First-principles data

## monoclinic Ca2CmNbO6 (space group Pc)
r2SCAN results
electron band mass: 3.10 m_0

## amorphous Al30Ca60Ga10
r2SCAN results
remark: a learned potential made the glass; this method failed its lab check
κ_total at 300 K: 3.30 W/(m K)
electronic thermal conductivity κe at T = 300 K: 2.92 W/(m K)
κL(300 K): 0.38 W/(m K)